First-principles data

With DFT (r2SCAN), we obtain for the (001) surface of SrTi2Bi2O (P4/mmm) an adsorption energy of whole NH3 in r2SCAN of -0.73 eV.